First-principles data

[r²SCAN+rVV10] YGaS3 (space group Ama2), neutral Y vacancy, Y-rich: formation energy of the unrelaxed defect = 10.16 eV, change in net magnetic moment = 1 μ_B
[r2SCAN meta-GGA] Al2B2O7Sr (space group No. 167), neutral v_O defect, site 6a at 0 0 0.25, O-rich: formation energy of the unrelaxed defect = 6.58 eV, change in net magnetic moment = 0.0 μ_B
[r2SCAN meta-GGA] Ag2Ba2Ca (space group No. 127), neutral v_Ba defect, Ba-rich: formation energy of the unrelaxed defect = 1.92 eV
[r2SCAN meta-GGA] Mn5SiB2 (space group I4/mcm), neutral B vacancy, B-rich: formation energy of the unrelaxed defect = 2.21 eV, change in net magnetic moment = -0.3 μ_B
[r2SCAN meta-GGA] ordered Sc0.25Al0.75N (space group No. 8), neutral v_Al defect, site 2a at 0.75 0 0.42, Al-rich: formation energy of the unrelaxed defect = 10.16 eV, change in net magnetic moment = 3 μ_B
[r2SCAN meta-GGA] HfNb2C2 (space group Immm), neutral Nb vacancy, Nb-rich: formation energy of the unrelaxed defect = 5.48 eV, change in net magnetic moment = 0.0 μ_B
[r2SCAN meta-GGA] CoNi7Si8 (space group P-1), neutral Co vacancy, Co-rich: formation energy of the unrelaxed defect = 2.26 eV, change in net magnetic moment = 0.0 μ_B
[r2SCAN meta-GGA] vysotskite (PdS) (space group P42/m), neutral S vacancy, S-rich: formation energy of the unrelaxed defect = 2.84 eV, change in net magnetic moment = 0.0 μ_B
[r2SCAN meta-GGA] half-Heusler TaCoSn (space group F-43m), neutral Co vacancy, Co-rich: formation energy of the unrelaxed defect = 3.42 eV
[r²SCAN+rVV10] As4GeTe7 (space group No. 164), neutral v_Ge defect, Ge-rich: formation energy of the unrelaxed defect = 0.41 eV, change in net magnetic moment = 0.0 μ_B
[r2SCAN meta-GGA] lacunar spinel AlMo4S8 (space group No. 216), neutral v_Mo defect, Mo-rich: formation energy of the unrelaxed defect = 3.53 eV, change in net magnetic moment = 0.0 μ_B
[r2SCAN meta-GGA] Ba7Ir6O19 (space group No. 12), neutral v_Ba defect, site 4i at 0.07 0 0.66, Ba-rich: formation energy of the unrelaxed defect = 7.23 eV, change in net magnetic moment = 0.0 μ_B
[r2SCAN meta-GGA] C3CsMnN3S3 (space group No. 14), neutral v_N defect, site 4e at 0.28 0.59 0.47, N-rich: formation energy of the unrelaxed defect = 3.96 eV, change in net magnetic moment = 3 μ_B
[r²SCAN+rVV10] AsSiTe3 (space group No. 148), neutral v_Te defect, Te-rich: formation energy of the unrelaxed defect = 2.23 eV, change in net magnetic moment = 0.0 μ_B
[r2SCAN meta-GGA] In2Rh (space group No. 123), neutral v_In defect, In-rich: formation energy of the unrelaxed defect = 1.60 eV, change in net magnetic moment = 0.0 μ_B
[r2SCAN meta-GGA] Co2Si-type GeSr2, neutral v_Sr defect, site 4c at 0.02 0.25 0.17, Sr-rich: formation energy of the unrelaxed defect = 3.17 eV, change in net magnetic moment = 0.0 μ_B
[r2SCAN meta-GGA] MnOSe6Y4 (space group No. 186), neutral v_Se defect, site 6c at 0.13 0.87 0.06, Se-rich: formation energy of the unrelaxed defect = 4.02 eV, change in net magnetic moment = 0.0 μ_B
[r²SCAN+rVV10] zinc-blende CdSe (space group F-43m), neutral Cd vacancy, Cd-rich: formation energy of the unrelaxed defect = 4.15 eV, change in net magnetic moment = 0.0 μ_B
[r2SCAN meta-GGA] double perovskite Ba2LuO6Ta, neutral v_Ta defect, Ta-rich: formation energy of the unrelaxed defect = 19.87 eV, change in net magnetic moment = 1 μ_B
[r2SCAN meta-GGA] GaInO4Zn (space group No. 63), neutral v_Ga defect, Ga-rich: formation energy of the unrelaxed defect = 9.77 eV, change in net magnetic moment = 3 μ_B
[r2SCAN meta-GGA] Bi12TiO20 (space group I23), neutral Ti vacancy, Ti-rich: formation energy of the unrelaxed defect = 15.59 eV, change in net magnetic moment = 2 μ_B
[r2SCAN meta-GGA] Co2InSm (space group No. 51), neutral v_Sm defect, Sm-rich: formation energy of the unrelaxed defect = 2.88 eV, change in the non-4f part of the net moment = 0.4 μ_B
[r²SCAN+rVV10] ordered Hg0.5Cd0.5S (space group No. 115), neutral v_S defect, S-rich: formation energy of the unrelaxed defect = 2.71 eV, change in net magnetic moment = 0.0 μ_B
[r2SCAN meta-GGA] GdO4Sr2 (space group No. 55), neutral v_Gd defect, Gd-rich: formation energy of the unrelaxed defect = 13.84 eV, change in net magnetic moment = -8 μ_B
[r2SCAN meta-GGA] Cu3V4S8 (space group Cm), neutral S vacancy, site 2a at 0.09 0 0.79, S-rich: formation energy of the unrelaxed defect = 2.94 eV, change in net magnetic moment = 2 μ_B
[r2SCAN meta-GGA] As2O6Zn3 (space group No. 55), neutral v_Zn defect, site 8i at 0.07 0.22 0.28, Zn-rich: formation energy of the unrelaxed defect = 6.65 eV, change in net magnetic moment = 2 μ_B
[r2SCAN meta-GGA] RhSn (space group No. 198), neutral v_Sn defect, Sn-rich: formation energy of the unrelaxed defect = 2.98 eV, change in net magnetic moment = 0.0 μ_B
[r2SCAN meta-GGA] Ba4HfO6 (space group No. 167), neutral v_Ba defect, site 6a at 0 0 0.25, Ba-rich: formation energy of the unrelaxed defect = 7.83 eV
[r²SCAN+rVV10] Cs2SSe2Sn (space group No. 12), neutral v_S defect, S-rich: formation energy of the unrelaxed defect = 2.57 eV, change in net magnetic moment = 0.0 μ_B
[r²SCAN+rVV10] Cs2LiNbS4 (space group No. 2), neutral v_Li defect, Li-rich: formation energy of the unrelaxed defect = 3.83 eV, change in net magnetic moment = 0.9 μ_B
[r2SCAN meta-GGA] perovskite CaHfS3, neutral v_Ca defect, Ca-rich: formation energy of the unrelaxed defect = 7.76 eV, change in net magnetic moment = 0.0 μ_B
[r2SCAN meta-GGA] Gd2GeO5 (space group No. 14), neutral v_Gd defect, site 4e at 0.03 0.13 0.23, Gd-rich: formation energy of the unrelaxed defect = 15.41 eV, change in net magnetic moment = 6 μ_B